[DFT (r2SCAN)] YPd₃Zn₂ in P6₃/mmc, hexagonal: density = 8.84 g/cm³, decomposition energy (negative if stable) = 14 meV per atom, cohesive energy of the solid = 3.96 eV atom⁻¹, total density of states (TDOS) at EF = 0.45 per eV per atom
[DFT (r2SCAN)] Nd3Pt2 in R-3: optical reflectivity R at 450 nm = 45 %, optical reflectivity R at 550 nm = 55 %, optical reflectivity R at 633 nm = 60 %, optical reflectivity R at 650 nm = 60 %
[r²SCAN shifted to the HSE06 gap+SOC] SrPb5S6 in C2/m: zero-frequency electronic refractive index = 3.55, ion-clamped dielectric constant = 12.6, refractive index n (λ = 589 nm) = 4.28, double refraction at long wavelengths = 0.048, birefringence at 589 nm = 0.139, lowest photon energy with direct absorption coefficient α_dir ≥ 1 μm⁻¹ = 1.19 eV
[r²SCAN shifted to the HSE06 gap] EuY₂TaO₇ in Cmcm, orthorhombic: zero-frequency electronic refractive index = 1.96, ion-clamped dielectric constant = 3.83, refractive index n (λ = 589 nm) = 1.99, double refraction at long wavelengths = 0.023, birefringence at 589 nm = 0.022, constringence = 33
[DFT (r2SCAN)] Sr₂VO₃(PO₄) in Cm, monoclinic: centre wavenumber of the strongest Raman band = 967 cm^-1, percent area of the most intense Raman band = 17, Raman efficiency dS/dΩ of the most intense line = 59 ×10⁻⁹ per cm per sr, Raman efficiency summed over all modes = 350 ×10⁻⁹ per cm per sr, Tr(ε∞)/3 = 2.94
[r²SCAN+rVV10] film of Ag₂F(101̄0) [P3̄m1] on Rb₂S(110) [Fm3̄m]: smallest cross-interface atomic separation = 2.37 angstrom, interfacial dipole = 2.03 eV
[DFT (r2SCAN)] Rb2BaAcF8 in I-4m2: density of states at the Fermi level = 1.17 per eV per atom
[r²SCAN shifted to the HSE06 gap] ordered In₀.₅Ga₀.₅F₂ in Cmcm, orthorhombic: zero-frequency electronic refractive index = 1.75, ion-clamped dielectric constant = 3.07, refractive index n (λ = 589 nm) = 1.82, double refraction at long wavelengths = 0.117, birefringence at 589 nm = 0.168, constringence = 15
[r²SCAN+U] SrFeRhO₆ in P312, trigonal: number of 3d electrons per iron atom in filled states = 5.6, occupied Fe 3d band centre relative to the VBM = -5.94 eV, number of 4d electrons per rhodium atom in filled states = 6.6, occupied Rh 4d band centre relative to the VBM = -4.30 eV, number of 2p electrons per oxygen atom in filled states = 4.9, occupied O 2p band centre relative to the VBM = -3.17 eV
[MACE-MPA-0 (machine-learned potential)] RbSmO2 in R-3m: formation energy per atom = -2.7 eV atom⁻¹
[DFT (r2SCAN)] Sr₂Pt₅Ga₄ in Fmmm, orthorhombic: imaginary part of the interband dielectric function at 3 eV = 6.6, imaginary part of the interband dielectric function at 5 eV = 6.2
[DFT (r2SCAN)] La₈Ge₅S in I4̄, tetragonal: compression modulus = 53 GPa
[hybrid DFT (HSE06)] indium gallium zinc oxide in P2/m, monoclinic, defect pair of interstitial F and a Li dopant on a Zn site (Fᵢ–Li_{Zn}), alloy with ordered site occupancy (remark: Li_Zn–F_i can rearrange into a lower defect; F_i can rearrange into a lower defect): association energy (positive means attraction) for EF = Ev + Eg/2 = -0.29 eV, association energy (positive means attraction) for n-type limit, EF = Ec = -0.30 eV
[DFT (r2SCAN)] NbSbO₄ in Pna2₁, orthorhombic: conduction-band density-of-states effective mass = 8.8 m0, effective conduction band density of states (300 K) = 6.6e+20 cm^-3, energy of the next conduction band above the lowest one = 0.00 eV, hole effective mass mh* = 2.9 m0, hole density-of-states effective mass = 5.6 m0, VB effective density of states at 300 K = 3.4e+20 cm^-3
[DFT (r2SCAN)] AlTa₂O₆ in P4₂/mnm, tetragonal, (100) facet, terminated by O over 2 O: outward displacement of the outermost O atoms relative to the slab centre = 0.03 angstrom
[DFT (r2SCAN)] Nb₃GeC in Cmcm, orthorhombic: smallest principal value of the phonon-limited resistivity tensor at 300 K = 27.94 micro-ohm cm